DFT results

We ran r²SCAN, harmonic on tetragonal AsInN4Zn2 in No. 121 and found that its upper-to-lower edge frequency ratio of the lowest phonon band gap (r2SCAN, 1 if no gap) is 1.44, its r2SCAN-calculated energy of zero-point motion is 71.5 meV/atom and its r2SCAN vibrational entropy at 298 K is 152.0 J/(mol K). When monoclinic BeCo6Si12 in No. 12 (element: Be) is calculated with r²SCAN, harmonic, the upper-to-lower edge frequency ratio of the lowest phonon band gap (r2SCAN, 1 if no gap) is 1.02, the r2SCAN-calculated energy of zero-point motion is 55.7 meV/atom, the r2SCAN vibrational entropy at 298 K is 378 J/(mol K), the average vibrational frequency of Be (r2SCAN) is 311 cm⁻¹, the ⟨F⟩_Be (r²SCAN) is 59 N/m and the r2SCAN rms vibrational amplitude of Be per Cartesian direction at 0 K is 0.0879 Å. We ran r²SCAN+rVV10, harmonic on tetragonal CdMgSe2 in No. 115 and found that its upper-to-lower edge frequency ratio of the lowest phonon band gap (r2SCAN, 1 if no gap) is 1.31, its r2SCAN-calculated energy of zero-point motion is 29.4 meV/atom and its r2SCAN vibrational entropy at 298 K is 150.4 J/(mol K). We ran r²SCAN, harmonic on cubic AuInMg in No. 216 and found that its upper-to-lower edge frequency ratio of the lowest phonon band gap (r2SCAN, 1 if no gap) is 1.49, its r2SCAN-calculated energy of zero-point motion is 24.1 meV/atom and its r2SCAN vibrational entropy at 298 K is 121.2 J/(mol K). When zinc-blende GaP in No. 216 is calculated with r²SCAN, harmonic, the upper-to-lower edge frequency ratio of the lowest phonon band gap (r2SCAN, 1 if no gap) is 1.31, the r2SCAN-calculated energy of zero-point motion is 46.7 meV/atom and the r2SCAN vibrational entropy at 298 K is 51.0 J/(mol K). In the lab, it shows a standard entropy of 54.89 J/(mol K) (zincblende, 298 K). When orthorhombic AlLuO3 in No. 62 is calculated with r²SCAN, harmonic, the upper-to-lower edge frequency ratio of the lowest phonon band gap (r2SCAN, 1 if no gap) is 1.2, the r2SCAN-calculated energy of zero-point motion is 74.8 meV/atom and the r2SCAN vibrational entropy at 298 K is 82.0 J/(mol K). When wolframite-type NbO4Sc in No. 13 is calculated with r²SCAN, harmonic, the upper-to-lower edge frequency ratio of the lowest phonon band gap (r2SCAN, 1 if no gap) is 1, the r2SCAN-calculated energy of zero-point motion is 70.6 meV/atom and the r2SCAN vibrational entropy at 298 K is 103.2 J/(mol K). When rhombohedral AlB6O18ScSr6 in No. 148 (element: Sr) is calculated with r²SCAN, harmonic, the upper-to-lower edge frequency ratio of the lowest phonon band gap (r2SCAN, 1 if no gap) is 1.18, the r2SCAN-calculated energy of zero-point motion is 90.9 meV/atom, the r2SCAN vibrational entropy at 298 K is 550 J/(mol K), the average vibrational frequency of Sr (r2SCAN) is 141 cm⁻¹, the ⟨F⟩_Sr (r²SCAN) is 123 N/m and the r2SCAN rms vibrational amplitude of Sr per Cartesian direction at 0 K is 0.0395 Å. When monoclinic Al5Ga3O12 in No. 8 is calculated with r²SCAN, harmonic, the upper-to-lower edge frequency ratio of the lowest phonon band gap (r2SCAN, 1 if no gap) is 1, the r2SCAN-calculated energy of zero-point motion is 85.4 meV/atom and the r2SCAN vibrational entropy at 298 K is 264 J/(mol K). When orthorhombic SSn in No. 62 is calculated with r²SCAN+rVV10, harmonic, the upper-to-lower edge frequency ratio of the lowest phonon band gap (r2SCAN, 1 if no gap) is 1.36, the r2SCAN-calculated energy of zero-point motion is 27.8 meV/atom and the r2SCAN vibrational entropy at 298 K is 76.4 J/(mol K). Experimentally, it has a standard entropy of 77 J/(mol K) (B29, 298.15 K). When tetragonal AlAs2Tl in No. 122 is calculated with r²SCAN, harmonic, the upper-to-lower edge frequency ratio of the lowest phonon band gap (r2SCAN, 1 if no gap) is 1.49, the r2SCAN-calculated energy of zero-point motion is 32.8 meV/atom and the r2SCAN vibrational entropy at 298 K is 143.6 J/(mol K). When CaNb2CN2 in P63/mmc is calculated with r²SCAN, harmonic, the upper-to-lower edge frequency ratio of the lowest phonon band gap (r2SCAN, 1 if no gap) is 1.09, the r2SCAN-calculated energy of zero-point motion is 67.7 meV/atom and the r2SCAN vibrational entropy at 298 K is 106.2 J/(mol K). We ran r²SCAN, harmonic on rhombohedral Li2Mg3Si2 in No. 160 (element: Li) and found that its upper-to-lower edge frequency ratio of the lowest phonon band gap (r2SCAN, 1 if no gap) is 1.04, its r2SCAN-calculated energy of zero-point motion is 45.6 meV/atom, its r2SCAN vibrational entropy at 298 K is 169.4 J/(mol K), its average vibrational frequency of Li (r2SCAN) is 294 cm⁻¹, its ⟨F⟩_Li (r²SCAN) is 39 N/m and its r2SCAN rms vibrational amplitude of Li per Cartesian direction at 0 K is 0.0986 Å. When orthorhombic RhSiY2 in No. 38 is calculated with r²SCAN, harmonic, the upper-to-lower edge frequency ratio of the lowest phonon band gap (r2SCAN, 1 if no gap) is 1.3, the r2SCAN-calculated energy of zero-point motion is 28.9 meV/atom and the r2SCAN vibrational entropy at 298 K is 142.8 J/(mol K). We ran r²SCAN, harmonic on Sc6CN2 in C2/m and found that its upper-to-lower edge frequency ratio of the lowest phonon band gap (r2SCAN, 1 if no gap) is 1.12, its r2SCAN-calculated energy of zero-point motion is 57.2 meV/atom and its r2SCAN vibrational entropy at 298 K is 177.3 J/(mol K). We ran r²SCAN, harmonic on LuAgTe2 in P3m1 and found that its upper-to-lower edge frequency ratio of the lowest phonon band gap (r2SCAN, 1 if no gap) is 1, its r2SCAN-calculated energy of zero-point motion is 16.8 meV/atom and its r2SCAN vibrational entropy at 298 K is 196.8 J/(mol K).